Calculated properties

crystal, space group, theory, result
ordered Hf0.25Ti0.75Si, "Pmmm, orthorhombic", PET-MAD-S 1.6 (machine-learned potential), unit cell volume 121.9 Å³; number of atoms in the cell 8
SrGdCuO4, "I4mm, tetragonal", MACE-MPA-0 (machine-learned potential), unit cell volume 179.1 Å³; number of atoms in the cell 14
Rb3SnO3(NH2), "P-1, triclinic", r2SCAN, unit cell volume 359.6 Å³; number of atoms in the cell 20
Ra4BaO5, I4/m, r2SCAN+rVV10, unit cell volume (Z = 2) 454.2 Å³; volume per atom 22.71 Å³
Cu2InGaS4, "I-4, tetragonal", PET-OMat-S (machine-learned potential), unit cell volume (16 atoms) 326.2 Å³
CaPtCu, Imma, PBEsol, unit cell volume 205.2 Å³; number of formula units Z 4
WZrMo2S8, "P-6m2, hexagonal", rev-vdW-DF2, unit cell volume (Z = 1) 228.4 Å³; volume per atom 19.03 Å³
WMoGe2Si2, "C2/m, monoclinic", PET-OMat-S (machine-learned potential), unit cell volume 173.8 Å³; number of formula units Z 2; volume per atom 14.48 Å³
K2AuP, "Cmcm, orthorhombic", rSCAN, unit cell volume (16 atoms) 447.7 Å³; volume per atom 27.98 Å³
Ti2CAs, "R-3m, rhombohedral", TPSS, unit cell volume (hexagonal axes) 161.0 Å³; number of atoms in the cell 12; volume per atom 13.41 Å³
Mg7ZnO8, "Cmmm, orthorhombic", PBE+U, unit cell volume 310.2 Å³; number of formula units Z 2
Ba2CuZrO5, P4/mmm, PBEsol, unit cell volume 133.7 Å³; number of atoms in the cell 9
Ag2NbVS4, "P-6m2, hexagonal", r2SCAN, unit cell volume (Z = 1) 147.5 Å³
In3Ti2N5, "P3, trigonal", r2SCAN, unit cell volume (Z = 8) 1094 Å³
YbCuPb, "P6_3/mmc, hexagonal", r2SCAN, unit cell volume 135.1 Å³; number of atoms in the cell 6
WAlSe4, "C2/m, monoclinic", SG4, unit cell volume 490.4 Å³; number of atoms in the cell 24
Li6VBr2Cl6, "Fm-3m, cubic", LDA, unit cell volume 1045 Å³; number of formula units Z 4; volume per atom 17.42 Å³
Y8ZrN11, "P4mm, tetragonal", r2SCAN, unit cell volume 298.0 Å³; number of atoms in the cell 20
Ni2VGe, P21/m, r2SCAN, unit cell volume 98.56 Å³; number of atoms in the cell 8
C (carbon), "Fd-3m, cubic", PBEsol, unit cell volume (8 atoms) 44.93 Å³
fluorite-type SnO2, Fm-3m, PBEsol, unit cell volume 131.4 Å³; number of formula units Z 4
Y2CdSe4, P2/c, r2SCAN, unit cell volume (14 atoms) 405.0 Å³
RbKPtC2, P3m1, PET-OMAD-S (machine-learned potential), unit cell volume (5 atoms) 122.7 Å³
Ag2PtBr6, "C2/m, monoclinic", r2SCAN+rVV10, unit cell volume 474.8 Å³; number of formula units Z 2; volume per atom 26.38 Å³
DyScSb, "P4/nmm, tetragonal", r2SCAN+rVV10, unit cell volume 151.2 Å³; number of atoms in the cell 6
NbMo7, "P4/mmm, tetragonal", r2SCAN, unit cell volume (8 atoms) 127.5 Å³
K3OI, Pm-3m, PBE, unit cell volume (5 atoms) 155.6 Å³
Mg2TiO3, P63/mmc, r2SCAN, unit cell volume 111.7 Å³; number of atoms in the cell 12
SiO2 (silica), "P6_222, hexagonal", r2SCAN, unit cell volume (Z = 3) 123.0 Å³
Ag2CaSnSe4, "I-42m, tetragonal", HISS, unit cell volume (Z = 2) 469.6 Å³; volume per atom 29.35 Å³
TiMnRhSn, "F-43m, cubic", HSE06, unit cell volume (Z = 4) 233.6 Å³
CaRuP, "P4/nmm, tetragonal", r2SCAN, unit cell volume (6 atoms) 126.5 Å³